Crystal & Symmetry & System & Functional & Result \\
\hline
C$_6$Mo$_5$W & P-6m2, No. 187 & - & SevenNet-l3i5 (machine-learned potential) & lowest optical phonon at the zone centre (negative if imaginary) 72.25 cm⁻¹ \\
Y4As2TeSe & P2/m & - & r²SCAN+rVV10 & states at Fermi level with spin-orbit coupling 0.37 per eV per atom \\
Y2NiIr3Ga4 & P-4m2 & - & r²SCAN & shear modulus 34.9 GPa; Young's modulus 97.1 GPa; Poisson ratio 0.39; density 10.4 g/cm³; hydrostatic bulk modulus 146 GPa; universal anisotropy index 0.32 \\
zinc-blende SZn & - & complex of an Al dopant on a Zn site and an Al dopant on a Zn site & r²SCAN & metastable transition level above valence band (+2/+1) 2.71 eV; metastable transition level above valence band (+1/0) 2.33 eV \\